Zn2MgO3 (space group I4/mmm) by PBEsol -> atomic volume 9.6 Å3/atom